compound & space group & method & mean phonon frequency (Ag) [cm-1] & mean phonon frequency (Ge) [cm-1] & mean phonon frequency (S) [cm-1] \\
\hline
Ag2GeS3 & Imm2 & r²SCAN & 65 & 191 & 245 \\